Calculated properties

IrSb (space group P63/mmc) by r²SCAN+rVV10 => volume of the unit cell 77.40 Å³, number of formula units Z 2, volume per atom 19.35 Å³
orthorhombic PdAuNiIn (space group No. 47) by BLYP => volume of the unit cell (4 atoms) 69.22 Å³
Sc2Te (space group I4/mmm) by PET-OMAD-S (machine-learned potential) => volume of the unit cell (12 atoms) 263.1 Å³
hexagonal SnGe (space group No. 186) by DFT-PBEsol => volume of the unit cell 113.8 Å³, number of formula units Z 2
orthorhombic Pd₂As (space group No. 36) by SevenNet-0 (machine-learned potential) (remark: doubtful: it relaxed to a cell whose proportions differ from the given one's by over 8%) => volume of the unit cell (Z = 8) 387.2 Å³
Mg5Cd2Ga (space group I4/mcm) by DFT (r2SCAN) => volume of the unit cell (Z = 4) 673.9 Å³
trigonal ScCuCdP₂ (space group No. 156) by DFT (r2SCAN) => volume of the unit cell 92.90 Å³, number of formula units Z 1
orthorhombic Ti₈SnGeN₄O₂ (space group No. 44) by hybrid DFT (HSE06) => volume of the unit cell 367.7 Å³, number of atoms in the cell 32, volume per atom 11.49 Å³